First-principles data

crystal & space group & method & remark & result \\
\hline
potassium metasilicate (K$_2$SiO$_3$) & P2$_1$/c & revPBE & it relaxed far from the starting structure & cell volume 1347 Å³; number of atoms in the cell 72; volume per atom 18.71 Å³ \\
Y$_2$HfN$_3$ & I4/mmm & r²SCAN+SOC & - & cell volume (Z = 2) 161.6 Å³ \\
Sr$_2$TiZrO$_6$ & P4/mmm & PBE & - & volume of the conventional unit cell 133.4 Å³; number of atoms in the cell 10 \\
Cd$_5$SSe$_3$Te & I4mm & PBEsol & - & volume of the conventional unit cell 460.7 Å³; number of formula units Z 2; volume per atom 23.04 Å³ \\
Ti$_6$Pd$_5$Au & Immm & r2SCAN & - & unit cell volume (24 atoms) 375.4 Å³; volume per atom 15.64 Å³ \\
low cristobalite (silica) & - & PBEsol & - & volume of the conventional unit cell 179.3 Å³; number of atoms in the cell 12 \\
CoNiPd$_2$As$_2$ & Ibam & r2SCAN & - & conventional cell volume 333.4 Å³; number of formula units Z 4 \\
TaWCo$_4$Al$_2$ & P4/mmm & OFR2 & doubtful & volume of the unit cell (Z = 1) 100.8 Å³ \\